Simulation summary

We ran r²SCAN+U on Na2Ni3O7 (space group P63/m) and found that its volume is 11 Å³ per atom.
When monoclinic NaBC₆H₃F₅ (space group P2₁) is calculated with r²SCAN+rVV10, the elastic constant (C46) is 1.1 GPa.
When orthorhombic Ba₂FeMoO₆ (space group Immm) is calculated with r²SCAN+U, the electrons per atom (filled shells, O 2p) is 5.0 and the band centre from the valence band top (filled shells, O 2p) is -3.71 eV.
When orthorhombic CrF₈Li₅ (space group Cmmm) is calculated with r²SCAN+U, the volume is 10 Å³ per atom.
We ran r²SCAN+rVV10 on the orthorhombic Cd₂SSe₂Zn(310) surface (space group Cmc2₁) (outermost layer CdSe, subsurface CdZnSeS) and found that its surface energy is 0.5 J/m².
We ran rMS-RPBEl on orthorhombic Ba₄Cl₅Sb (space group Immm) and found that its volume is 41 Å³ per atom.
We ran r2SCAN on monoclinic AgIrLa₂ (space group P2₁/m) and found that its elastic constant (C11) is 68.9 GPa, its elastic constant (C12) is 55.0 GPa, its elastic constant (C13) is 37.3 GPa, its elastic constant (C22) is 81.0 GPa, its elastic constant (C23) is 55.6 GPa and its elastic constant (C33) is 71.4 GPa.
We ran r2SCAN on CrTa3S6 (space group P6322) and found that its states at the Fermi level per eV per atom of its element (Cr 3d) is 0.51, its states at the Fermi level per eV per atom of its element (Ta 5d) is 0.23 and its states at the Fermi level per eV per atom of its element (S 3p) is 0.054.